Computed values

DFT-r2SCAN gives rhombohedral YbZrAs2 [R-3m, no. 166] an Yb 5d PDOS per atom integrated over occupied states of 2.0, an Yb 4f PDOS per atom integrated over occupied states of 13.7, an occupied Yb 4f band centre relative to EF of -0.30 eV, a Zr 4d PDOS per atom integrated over occupied states of 2.8, an As 4s PDOS per atom integrated over occupied states of 1.4 and an occupied As 4s band centre relative to EF of -10.95 eV.